{"compound": "Pb2PaBr8", "space_group": "C2/m", "method": "r2SCAN+rVV10", "electrons per atom (filled shells, Br 4p)": 5.3, "band centre from the valence band top (filled shells, Br 4p) [eV]": -3.31}
{"compound": "Sn(SO4)2·2H2O", "space_group": "P21/c", "method": "r2SCAN+rVV10", "electrons per atom (filled shells, S 3p)": 1.2, "band centre from the valence band top (filled shells, S 3p) [eV]": -5.99, "electrons per atom (filled shells, O 2p)": 4.9, "band centre from the valence band top (filled shells, O 2p) [eV]": -3.08}
{"compound": "Y5Au2Bi", "space_group": "I4/mcm", "method": "r2SCAN", "electrons per atom (filled shells, Y 4d)": 2.1, "band centre from the Fermi level (filled shells, Y 4d) [eV]": -1.74, "electrons per atom (filled shells, Au 5d)": 9.5, "band centre from the Fermi level (filled shells, Au 5d) [eV]": -5.09, "electrons per atom (filled shells, Bi 6s)": 1.6, "band centre from the Fermi level (filled shells, Bi 6s) [eV]": -11.29}
{"compound": "Ba3YHf2O9", "space_group": "P-3m1", "method": "r2SCAN", "electrons per atom (filled shells, O 2p)": 5.1, "band centre from the Fermi level (filled shells, O 2p) [eV]": -1.50}
{"compound": "Ba4VN4", "space_group": "P-1", "method": "r2SCAN", "electrons per atom (filled shells, Ba 5p)": 5.9, "band centre from the valence band top (filled shells, Ba 5p) [eV]": -13.79, "electrons per atom (filled shells, V 3d)": 3.2, "band centre from the valence band top (filled shells, V 3d) [eV]": -3.48, "electrons per atom (filled shells, N 2p)": 4.4, "band centre from the valence band top (filled shells, N 2p) [eV]": -2.79}
{"compound": "HfZrTiNi2Pd2As4", "space_group": "Pm", "method": "r2SCAN", "electrons per atom (filled shells, Ni 3d)": 8.9, "band centre from the Fermi level (filled shells, Ni 3d) [eV]": -2.40, "electrons per atom (filled shells, Pd 4d)": 9.2, "band centre from the Fermi level (filled shells, Pd 4d) [eV]": -3.77, "electrons per atom (filled shells, As 4s)": 1.5, "band centre from the Fermi level (filled shells, As 4s) [eV]": -12.25}
{"compound": "Tl4MgCl6", "space_group": "R-3c", "method": "r2SCAN+rVV10", "electrons per atom (filled shells, Tl 6s)": 1.9, "band centre from the valence band top (filled shells, Tl 6s) [eV]": -3.17, "electrons per atom (filled shells, Tl 6p)": 0.7, "electrons per atom (filled shells, Cl 3p)": 5.5, "band centre from the valence band top (filled shells, Cl 3p) [eV]": -1.99}
{"compound": "LaYCo2Si4", "space_group": "Amm2", "method": "r2SCAN", "electrons per atom (filled shells, La 5d)": 2.4, "band centre from the Fermi level (filled shells, La 5d) [eV]": -2.85, "electrons per atom (filled shells, La 4f)": 0.2, "band centre from the Fermi level (filled shells, La 4f) [eV]": -1.80, "electrons per atom (filled shells, Y 4d)": 2.2, "band centre from the Fermi level (filled shells, Y 4d) [eV]": -2.73}